Computed values

Compound & Symmetry & Functional & Unit cell volume (Z = 2) [Å³] \\
\hline
CoVS$_3$ & #11 & r2SCAN+rVV10 & 154.5 \\